DFT results

| crystal | space group | theory | result |
|---|---|---|---|
| LaYIr$_{2}$B$_{2}$N$_{2}$ | P4mm | DFT-r2SCAN | volume of the conventional unit cell 108.7 Å³; number of atoms in the cell 8 |
| Fe$_{3}$Zn | Fm$\bar{3}$m | DFT-r2SCAN | volume of the unit cell 194.4 Å³; number of formula units Z 4 |
| Zr3NiO | Cmcm | DFT-r2SCAN | unit-cell volume (Z = 4) 320.8 Å³ |
| AgAcPb$_{2}$Se$_{4}$ | I4/mmm | DFT-PBEsol | conventional cell volume 444.7 Å³; number of atoms in the cell 16 |
| LaTiNS$_{2}$ | I2$_{1}$2$_{1}$2$_{1}$ | DFT-PBE | cell volume 365.9 Å³; number of formula units Z 4 |
| MgGa$_{11}$Nb$_{3}$O$_{24}$ | Cm | DFT-r2SCAN | volume of the conventional unit cell 897.8 Å³; number of formula units Z 2; volume per atom 11.51 Å³ |
| Zr$_{8}$ZnCdGa$_{2}$ | P422 | r²SCAN+SOC | unit cell volume 249.4 Å³; number of formula units Z 1; volume per atom 20.78 Å³ |
| InAl$_{2}$P$_{2}$As | P3m1 | MACE-MPA-0 (machine-learned potential) | unit cell volume 140.4 Å³; number of formula units Z 1 |